DFT results

crystal	symmetry	system	method	remark	enthalpy difference with respect to the Cmce structure [meV/atom]
carbon dioxide	No. 225	at 6 GPa	DFT (LDA)	doubtful: it includes the strain energy of another functional's geometry	3246